DFT results

orthorhombic BaCaZnSb₂ [No. 36] by r2SCAN → volume of the unit cell (Z = 4) 633.2 Å³
tetragonal La₂PtCuC [No. 123] by N12 → cell volume V 107.7 Å³, number of formula units Z 1